chopinite Mg3(PO4)2 (P21/c) by r²SCAN → average Bader volume per Mg atom 4.9 Å³, average Bader volume per P atom 2.7 Å³, average Bader volume per O atom 14.7 Å³
Ag4 Ca3 Si2 (#12) by r²SCAN → average Bader volume per Ca atom 14.3 Å³, average Bader volume per Ag atom 26.9 Å³, average Bader volume per Si atom 26.3 Å³
moctezumite (PbUTe₂O₈) by r²SCAN+rVV10 → average Bader volume per Pb atom 22.0 Å³, average Bader volume per U atom 14.1 Å³, average Bader volume per Te atom 17.2 Å³, average Bader volume per O atom 14.3 Å³
Fr2AuBr (R-3m) by r²SCAN+rVV10 → average Bader volume per Fr atom 45.5 Å³, average Bader volume per Au atom 50.1 Å³, average Bader volume per Br atom 47.9 Å³
CrMnIrAl (F-43m) by r²SCAN → average Bader volume per Cr atom 12.1 Å³, average Bader volume per Mn atom 10.8 Å³, average Bader volume per Ir atom 25.9 Å³, average Bader volume per Al atom 6.2 Å³
CuScSnTeSe2 (Cmcm) by r²SCAN → average Bader volume per Cu atom 13.8 Å³, average Bader volume per Sc atom 11.3 Å³, average Bader volume per Sn atom 23.9 Å³, average Bader volume per Te atom 34.7 Å³, average Bader volume per Se atom 30.4 Å³
I2 O18 S5 (#15) by r²SCAN+rVV10 → average Bader volume per S atom 3.9 Å³, average Bader volume per I atom 23.4 Å³, average Bader volume per O atom 15.5 Å³
Pd3 Rh1 Si2 (#26) by r²SCAN → average Bader volume per Rh atom 16.1 Å³, average Bader volume per Pd atom 15.6 Å³, average Bader volume per Si atom 10.2 Å³
Na1 Np2 Rb3 Se6 (#12) by r²SCAN+rVV10 → average Bader volume per Rb atom 28.6 Å³, average Bader volume per Na atom 9.9 Å³, average Bader volume per Np atom 20.6 Å³, average Bader volume per Se atom 39.2 Å³
Hf1 Mg1 O4 Zn1 (#74) by r²SCAN → average Bader volume per Mg atom 4.6 Å³, average Bader volume per Zn atom 11.1 Å³, average Bader volume per Hf atom 9.7 Å³, average Bader volume per O atom 14.0 Å³
La2 Mn4 O11 Sr2 (#139) by r²SCAN+U → average Bader volume per Sr atom 16.1 Å³, average Bader volume per La atom 17.9 Å³, average Bader volume per Mn atom 8.4 Å³, average Bader volume per O atom 12.2 Å³
Ag1 Ba1 Ce1 Se1 Te2 (#63) by r²SCAN+rVV10 → average Bader volume per Ag atom 22.1 Å³, average Bader volume per Ba atom 28.1 Å³, average Bader volume per Ce atom 21.8 Å³, average Bader volume per Te atom 42.5 Å³, average Bader volume per Se atom 31.8 Å³